Computed values

Crystal, Space group, Case, Functional, Surface energy γ [J m-2]
K3AsS4, Pnma, "(011) surface, ending in half a plane of S over S", r²SCAN+rVV10, 0.37
Ti4VGe3 (101) surface, "I4/mcm, tetragonal", d_slab = 11.1 Å, PBEsol, 2.12
TbCuAsH (102) surface, "P4/nmm, tetragonal", -, r2SCAN, 0.99
SiAsTe3 (10-14) surface, "R-3, rhombohedral", Te termination above AsTe and Si, r²SCAN+rVV10, 0.33
LiMnH3 (001) surface, "Pmmn, orthorhombic", -, r2SCAN, 0.56
BaPtAuSn2 (111) surface, "P4/nmm, tetragonal", -, r2SCAN, 0.79
Ni3Ga2Al (0001) surface, "P-6m2, hexagonal", spin polarisation off, r2SCAN, 1.63
Ca2Th3Ge3 (11-22) surface, "P63/mcm, hexagonal", -, PBEsol, 1.02
VP2O7 (001) surface, "P21, monoclinic", O (out of PO2) termination above PO (out of PO2) and O, r²SCAN+U, 0.72
Li2SnS3 (131) surface, "C2/m, monoclinic", -, r²SCAN+rVV10, 0.51
MgCoNi, Imma, (110) surface, r2SCAN, 1.86
Zr2AlN, P63/mmc, (20-21) surface, r²SCAN+rVV10, 1.96
Zr2Mo2C3 (001) surface, "C2/m, monoclinic", -, r2SCAN, 2.26
Ca2AlF7 (010) surface, "Pnma, orthorhombic", -, r2SCAN, 0.44
Ca6PbN2Se (211) surface, "Fm-3m, cubic", -, r2SCAN, 0.97
AlZr4N3, P63/mmc, (10-11) surface, r²SCAN+rVV10, 2.27